DFT results

1. orthorhombic Ra2La2Mn4O11 [Cmmm]: r2SCAN+U unit cell volume 504.3 Å³, number of formula units Z 2
2. TiO2 [P3221]: MACE-MPA-0 (machine-learned potential) unit cell volume (9 atoms) 177.5 Å³
3. K2PdAs2 [Cmcm]: DFT (PBE) unit cell volume (Z = 4) 586.2 Å³, volume per atom 29.31 Å³
4. triclinic KAgZnSeS [P-1]: r2SCAN meta-GGA unit cell volume (Z = 2) 256.9 Å³
5. monoclinic Pt2Se [P2_1/m]: r2SCAN+rVV10 unit cell volume (72 atoms) 1319 Å³
6. tetragonal PbZrO2Se [P4/mmm]: MACE-MPA-0 (machine-learned potential) unit cell volume (5 atoms) 98.78 Å³, volume per atom 19.76 Å³
7. In6S7 [P21/m]: r2SCANh unit cell volume 606.6 Å³, number of atoms in the cell 26
8. triclinic Ca7Mn8SbTe8O48 [P1]: r2SCAN+U unit cell volume (72 atoms) 897.1 Å³